Calculated properties

| formula | functional | result |
|---|---|---|
| CH3\|Si4\|CH3 with 5.5×10¹² electrons per cm² | r2SCAN | electric-field-induced band gap shift -41 meV; voltage on the gate 2.18 V; capacitance-equivalent oxide thickness 1.80 nm |
| CN\|Ge2Si1Ge2Si1\|Cl at −3% strain with 8.3×10¹² electrons per cm² | Quantum ESPRESSO (PBE, charged gate) | electric-field-induced band gap shift -37 meV; voltage on the gate -2.85 V; capacitance-equivalent oxide thickness 1.85 nm |
| H\|Ge2\|Cl at +1.2% strain with 6×10¹² holes per cm² | Quantum ESPRESSO (PBE, charged gate) | electric-field-induced band gap shift -53 meV |
| Cl/Si$_{3}$Ge$_{1}$Si$_{1}$/NC slab (ε = +1%, p$_{s}$ = 2.45×10¹³ cm⁻²) | Quantum ESPRESSO (PBE, charged gate) | electric-field-induced band gap shift -136 meV |